GGA-PBEsol predicts that Nb in Pm-3n has a unit cell volume (8 atoms) of 143.2 Å³.